| compound | symmetry | measured | method | remark | result |
|---|---|---|---|---|---|
| AlB2P2As | I-4m2, no. 119 | - | PBEsol | doubtful | mean electronic relative permittivity 10.41; long-wavelength refractive index (mean over directions) 3.227 |
| YNiZn11 | C2/m, no. 12 | - | r2SCAN | - | reflectance (450 nm) 61 %; reflectance (550 nm) 57 %; reflectance (633 nm) 59 %; reflectance (650 nm) 59 % |
| 14H-SiC | - | SiC (6H, P63mc): density = 3210 kg/m³ (300 K); SiC (phase not stated): cohesive energy = 283 kcal/mol (heat of vaporization) | r2SCAN | - | energy above hull 0.0 meV/atom; cohesive energy 6.44 eV/atom; density 3.22 g/cm³ |
| BaLaNi2Ge4 | Amm2, no. 38 | - | r2SCAN | - | colour CIELAB (L*) 71; colour CIELAB (a*) 1; colour CIELAB (b*) 2; colour CIELAB (C*) 2 |
| Fdd2 PdF4(100) on Pnna SnWO4(010) | - | - | r2SCAN+rVV10 | - | work of separation 2.05 J/m²; shortest distance across 1.91 Å; interface dipole 5.44 eV |
| Ti5Nb3C2N6 | Pm, no. 6 | - | HSE06 | - | density of states within about 0.4 eV of the Fermi level 0.307 states/eV per atom |
| Ga3Cd2 | R-3m, no. 166 | - | HSE06 | - | volume 21.0 Å³ per atom |
| ordered K0.5Li1.5PaSe3 | C2/m, no. 12 | - | r2SCAN+rVV10 shifted to the HSE06 gap | - | computed onset above band gap 0.07 eV; onset of direct absorption at 10 per μm 4.08 eV; direct absorption at 589 nm 0.42 per μm; efficiency of an ideal solar cell 0.5 μm thick by direct absorption 16.8 % |